Calculated properties

When tetragonal SmCuSb2 [P4/nmm] is calculated with r²SCAN, the (1/ρ)(dρ/dT) at 300 K is 0.35 % per K, the volume resistivity at 77 K is 4.2 μΩ cm, the 8 nm wire resistivity at 300 K along the best of three axes is 36 μΩ cm, the 300 K current-weighted mean free path of conduction electrons is 9.5 nm, the Drude relaxation time at 300 K is 8.9 fs and the electronic thermal conductivity LσT at 300 K (Wiedemann–Franz) is 34 W m⁻¹ K⁻¹. When tetragonal Cu2MgSiTe4 [I-42m] is calculated with Boltzmann equation in r2SCAN, the proportion of κ_L due to wave-like phonon tunnelling at 300 K (Boltzmann equation, r2SCAN) is 1.11 %, the max/min LTC anisotropy at 300 K (DFT-r2SCAN + BTE) is 1.27, the minimum principal component of κ_ph(300 K) from the BTE at the r²SCAN level is 5.23 W m⁻¹ K⁻¹, the r2SCAN average phonon linewidth-to-frequency ratio at 300 K is 1.2 % and the Tr(κ_L)/3 at 300 K from DFT (r2SCAN) and the Boltzmann transport equation is 6.15 W m⁻¹ K⁻¹. When a TiC(100) contact to single-layer antimonene is calculated with r2SCAN+rVV10 with HSE06 band edges (remark: this method failed a lab check: a barrier's change between two contacts, against spectra), the Schottky barrier to the conduction band is 0.840 eV and the Schottky barrier to the valence band is 0.629 eV. We ran optB88-vdW on Mg incorporated on the Nb sublattice (site 2 of 2) in 1T''-NbTe2 (on 1 of 9 sublattice sites) and found that its DOS within ~0.4 eV of E_F is 0.575 states/eV per atom. We ran r2SCAN + spin-orbit coupling on holes in Sn4GeTe4Se [R3m] (remark: The undoped crystal's own electrons and holes change the coefficient by 10 μV/K or more up to 10¹⁸ per cm³ at 300 K, up to 10¹⁹ at 600 K and up to 10²⁰ at 900 K, and the second set's often at heavier doping and lower temperature too. Those values, of which some even have their sign reversed, hang on the gap, and on giving electrons and holes the same relaxation time. r2SCAN usually makes a gap too narrow. HSE06 gives these bands a gap of 0.17 eV) and found that its Seebeck coefficient S at T = 900 K and doping concentration 1e+19 cm⁻³ is 39 μV K⁻¹, its Seebeck coefficient S at T = 900 K and doping concentration 1e+20 cm⁻³ is 185 μV K⁻¹ and its Seebeck coefficient S at T = 900 K and doping concentration 1e+21 cm⁻³ is 85 μV K⁻¹. When rhombohedral BaPt2In [R-3m] is calculated with r²SCAN, the heat of formation is -0.79 eV per atom. When hexagonal Ti4RhC2Se [P-6m2] is calculated with r²SCAN, the real dielectric function ε_1(633 nm) is 5.7 and the imaginary part of the dielectric function at 633 nm is 17. When Fm-3m Au(100) on P42/mnm CoF2(110) is calculated with r2SCAN+rVV10 (remark: this method failed a lab check: work of separation), the work of separation is 0.660 J/m².